Simulation summary

optB88-vdW predicts that monoclinic distrontium diphosphate (C2/m) has a cell volume (Z = 2) of 325.4 Å³ and a volume per atom of 14.79 Å³.
r2SCAN meta-GGA predicts that hexagonal Nb4ZnC2As (P-6m2) has a unit cell volume of 115.6 Å³ and a number of formula units Z of 1.